formula & space group & functional & Wulff-averaged surface energy [J m⁻²] & percentage of total facet area from the dominant form in the equilibrium morphology [%] & flatness of the equilibrium crystal habit & equilibrium crystal shape (ECS) elongation & sphericity of the equilibrium crystal shape & formation energy of a 5 nm nanoparticle [eV per atom] \\
\hline
BiIrS$_{3}$ & Pnma, No. 62 & r²SCAN+rVV10 & 0.73 & 37 & 1.52 & 1.12 & 0.86 & -0.365 \\